First-principles data

- InSrRbCl6 [No. 163]: r2SCAN+rVV10 cell volume 586.4 Å³, number of atoms in the cell 18
- Mn6Dy2P5 [No. 139]: DFT (PBE) unit-cell volume 365.6 Å³, number of atoms in the cell 26, volume per atom 14.06 Å³